Task: estimate the r²SCAN result for PdCa$_{4}$O$_{6}$ (R$\bar{3}$c).
Answer: total magnetic moment per formula unit 0.00 μB

Q: What does r2SCAN+U give for K2VBr4F2 (I4/mmm)?
A: The total spin moment per formula unit is 0.00 μB.

Task: estimate the LDA result for Ni$_{2}$FeMn (Pmmm) (remark: not the ground state).
Answer: magnetic moment 5.53 μB per formula unit

Q: What does PBE+U give for Cr$_{2}$RbF$_{7}$ (P2/m)?
A: The net magnetic moment is 0.00 μB per formula unit.

Q: What does r²SCAN give for Y₆MnTe₂ (P-62m)?
A: The magnetic moment is 0.65 μB/formula unit.

Task: estimate the r²SCAN result for Ca2SiS4 (Pnma).
Answer: net moment 0.00 μB/formula unit

Task: estimate the r²SCAN result for Cs2Pu(PO4)2 (P-3m1).
Answer: total magnetic moment per formula unit 0.00 μB

Task: estimate the r²SCAN result for Ga$_{11}$Ru$_{20}$Hf$_{14}$ (I4/m).
Answer: net magnetic moment 0.00 μB/formula unit

Q: What does r²SCAN give for Al$_{3}$Fe$_{3}$Ge$_{4}$ (Im$\bar{3}$m)?
A: The total spin moment per formula unit is 0.00 μB.

Task: estimate the r2SCAN+rVV10 result for Ruddlesden-Popper Sr2TiO4 (I4/mmm).
Answer: total magnetic moment per formula unit 0.00 Bohr magnetons

Task: estimate the PBE result for CrMnPBi (P3m1) (remark: another spin order may be lower).
Answer: total spin moment per formula unit 4.82 μB

Task: estimate the MS-B86bl result for Pt$_{2}$FeW (I4/mmm).
Answer: total magnetization 2.22 μB per formula unit